First-principles data

DFT (PBEsol) run on NbRh3 (Pm-3m) finished: volume of the unit cell (4 atoms) = 56.88 Å³, volume per atom = 14.22 Å³
r2SCAN+rVV10 run on ScRhO3 (#148) finished: unit-cell volume (hexagonal axes, 30 atoms) = 331.5 Å³
r2SCAN meta-GGA run on SiO2 (silicon(IV) oxide) (#217) finished: unit-cell volume (Z = 12) = 675.4 Å³
r2SCAN meta-GGA run on LiBa2SbO (#123) finished: unit-cell volume = 137.0 Å³, number of formula units Z = 1, volume per atom = 27.40 Å³
r2SCAN meta-GGA run on ferroelectric lithium metaniobate (#161) finished: volume of the unit cell (hexagonal axes) = 323.7 Å³, number of atoms in the cell = 30, volume per atom = 10.79 Å³
HSE06 hybrid DFT run on Mg2Hg3S4Se (I-4m2) finished: cell volume V = 507.1 Å³, number of atoms in the cell = 20, volume per atom = 25.36 Å³
LAK run on Na3AlF6 (sodium aluminum hexafluoride) (#14) finished: unit-cell volume (Z = 2) = 225.2 Å³, volume per atom = 11.26 Å³
r2SCAN+rVV10 run on YRu2As2 (#139) finished: conventional cell volume = 172.9 Å³, number of atoms in the cell = 10
r2SCAN meta-GGA run on Hf4PdGe4 (#62) finished: unit-cell volume (Z = 4) = 643.3 Å³
DFT (PBEsol) run on RuIr (P-6m2) finished: cell volume V (2 atoms) = 27.40 Å³, volume per atom = 13.70 Å³
r2SCAN+rVV10 run on CsBrCl2 (cesium bromodichloride) (#166) finished: conventional cell volume (hexagonal axes) = 382.0 Å³, number of formula units Z = 3, volume per atom = 31.83 Å³
r2SCAN meta-GGA run on Au3P2 (#115) finished: unit-cell volume (Z = 1) = 91.01 Å³